CrZrTaO6 [P42nm]
functional: r²SCAN+U shifted to the HSE06 gap
no(589 nm): 2.16
refractive index at 589 nm for light polarized along c: 2.28